Co4GaMn2 (No. 99); r2SCAN; volume of the unit cell (Z = 4) 325.4 Å³; volume per atom 11.62 Å³
spinel CrGeLiO4 (No. 74); r2SCAN+U+rVV10; volume of the unit cell (28 atoms) 275.0 Å³
Dy9Fe2P4 (No. 127); PBE; volume of the unit cell 660.0 Å³; number of atoms in the cell 30; volume per atom 22.00 Å³
alpha-MoSi2; r2SCAN; volume of the unit cell (6 atoms) 80.16 Å³